{"formula": "ZrNb2O", "sg": "P4/nmm", "case": "spin-orbit: if heavy", "xc": "isotropic Eliashberg theory in r2SCAN", "r2SCAN-based isotropic Migdal–Eliashberg critical temperature corrected for spin-orbit interaction where applicable [K]": 17.4}